r2SCAN predicts that RbNaCa2Re2O10 [P4/nmm] has a mean surface energy of the equilibrium morphology of 0.24 J/m^2, a proportion of the equilibrium particle surface occupied by the dominant facet type of 55 %, a flatness of the minimum-surface-energy crystal shape of 3.47, a particle elongation (Gibbs–Wulff construction) of 1, a Wulff shape sphericity Ψ of 0.72 and a formation energy of a 5 nm nanoparticle of -2.288 eV atom⁻¹.

PBEsol predicts that K$_{5}$As$_{4}$ [P2$_{1}$/c, no. 14] has a mean surface energy of the equilibrium morphology of 0.17 J/m^2, a proportion of the equilibrium particle surface occupied by the dominant facet type of 25 %, a flatness of the minimum-surface-energy crystal shape of 1.26, a particle elongation (Gibbs–Wulff construction) of 1.31, a Wulff shape sphericity Ψ of 0.90 and a formation energy of a 5 nm nanoparticle of -0.297 eV atom⁻¹.

r2SCAN predicts that ordered Sr$_{0.8}$Ca$_{0.2}$O [R$\bar{3}$m, no. 166] has a mean surface energy of the equilibrium morphology of 0.63 J/m^2, a proportion of the equilibrium particle surface occupied by the dominant facet type of 100 %, a flatness of the minimum-surface-energy crystal shape of 1, a particle elongation (Gibbs–Wulff construction) of 1, a Wulff shape sphericity Ψ of 0.81 and a formation energy of a 5 nm nanoparticle of -2.911 eV atom⁻¹.